Task: estimate the r²SCAN result for HfSiO4 (hafnium orthosilicate) (I4_1/amd, No. 141).
Answer: energy of formation -3.45 eV per atom
In the lab, it shows a formation enthalpy of -2050.6 kJ/mol, or -3.5422 eV/atom (hafnon (zircon structure), 298 K, drop solution calorimetry).

Q: What does r²SCAN give for ordered Sn2SiTe0.25Se1.25S2.5 (P1, No. 1)?
A: The energy of formation is -0.54 eV per atom.

Q: What does r²SCAN give for CrMnCoGa (Imm2, No. 44)?
A: The energy of formation is -0.13 eV per atom.

Q: What does GGA-PBEsol give for ordered SrSe0.8Te0.2 (I4/m, No. 87)?
A: The energy of formation is -1.99 eV per atom.